Calculated properties

PuY2CeO8 (Pmmm, No. 47) | r²SCAN shifted to the HSE06 gap | index of refraction along a at a wavelength of 589 nm 3.18 | n (E ∥ b, λ = 589 nm) 2.62 | real part of the refractive index for E ∥ c at 589 nm 3.24
C4H6N4O4 (P-1, No. 2) | r²SCAN+rVV10 shifted to the HSE06 gap | n (λ = 589 nm, E at 53° to a) 1.48 | principal refractive index at 589 nm (29° from b) 1.84 | n (λ = 589 nm, E at 43° to a) 2.11
C7H5BrClNO2 (P1, No. 1) | r²SCAN+rVV10 shifted to the HSE06 gap | n (λ = 589 nm, E at 19° to a) 1.61 | principal refractive index at 589 nm (28° from b) 1.86 | n(589 nm, E ⊥ ab) 1.97
Sn2SrCs3Br9 (P-3m1, No. 164) | r²SCAN+rVV10 shifted to the HSE06 gap | no(589 nm) 2.15 | real part of the refractive index for E ∥ c at 589 nm 2.13
SnBaP2 (I-42d, No. 122) | r²SCAN+rVV10 shifted to the HSE06 gap | no(589 nm) 3.76 | real part of the refractive index for E ∥ c at 589 nm 3.26
dithorium oxide phosphate (Cmce, No. 64) | r²SCAN shifted to the HSE06 gap | index of refraction along a at a wavelength of 589 nm 1.64 | n (E ∥ b, λ = 589 nm) 1.72 | real part of the refractive index for E ∥ c at 589 nm 1.69
NaPm(SO4)2 (P21/m) | r²SCAN shifted to the HSE06 gap | n (E ∥ b, λ = 589 nm) 1.62 | n (λ = 589 nm, E at 35° to a) 1.62 | refractive index at 589 nm at 42° to the c axis 1.68
Cs4RbNaAs2 (P-6m2) | r²SCAN+rVV10 shifted to the HSE06 gap | no(589 nm) 3.27 | real part of the refractive index for E ∥ c at 589 nm 2.85